Computed values

Calculations on MoTi7N8 (space group Fm-3m) with r²SCAN yield an enthalpy of formation of -1.7 eV/atom.